[PET-MAD-S 1.6 (machine-learned potential)] ordered Hg0.4Zn0.6S (space group R3m, no. 160): volume of the unit cell (hexagonal axes, 30 atoms) = 660.6 Å³
[r²SCAN] Au6Sc4SrKGe6 (space group P3, no. 143): volume of the unit cell = 370.3 Å³, number of formula units Z = 1
[r2SCAN+D3(BJ)] MgSiO3 (space group P2_1/m, no. 11): unit-cell volume = 109.6 Å³, number of atoms in the cell = 10
[GGA-PBEsol] CuAgInPd (space group P4mm, no. 99): conventional cell volume = 63.75 Å³, number of formula units Z = 1, volume per atom = 15.94 Å³
[GGA-PBE] Nb2SrBaO6 (space group P4/mmm, no. 123): conventional cell volume = 136.9 Å³, number of formula units Z = 1, volume per atom = 13.69 Å³
[PBEsol+D3] Ba4SeS3 (space group Pm-3m): unit cell volume = 258.1 Å³, number of formula units Z = 1
[r²SCAN] NbAu2BaS4 (space group I4/mmm, no. 139): cell volume (32 atoms) = 894.4 Å³
[MACE-MPA-0 (machine-learned potential)] AlAuS2 (space group C2/m, no. 12): cell volume (Z = 2) = 159.2 Å³
[r2SCAN+SOC] AlAg2Li (space group Fm-3m, no. 225): cell volume (16 atoms) = 248.0 Å³, volume per atom = 15.50 Å³
[DFT-LDA] RuNbN2 (space group P3m1): unit cell volume (Z = 1) = 48.40 Å³
[r2SCAN+rVV10] V2ZnK2O7 (space group P4_2/mnm, no. 136): unit cell volume = 772.8 Å³, number of atoms in the cell = 48
[PET-MAD-S 1.6 (machine-learned potential)] FrAgF5 (space group C2/m): volume of the conventional unit cell = 257.1 Å³, number of formula units Z = 2, volume per atom = 18.36 Å³